crystal & space group & functional & remark & total magnetic moment per formula unit [μB] \\
\hline
Ga$_2$V$_2$O$_7$ & C2/m & HSE & another spin order may be lower & 2.00 \\